At the r2SCAN meta-GGA level, FeTeS (Pmn2$_{1}$) shows an average Bader volume of Fe of 10.7 Å³, an average Bader volume of Te of 22.5 Å³ and an average Bader volume of S of 18.7 Å³. According to r2SCAN meta-GGA, SrIrZnGa (R3m) has an average Bader volume of Sr of 21.2 Å³, an average Bader volume of Ir of 29.9 Å³, an average Bader volume of Zn of 19.8 Å³ and an average Bader volume of Ga of 18.4 Å³.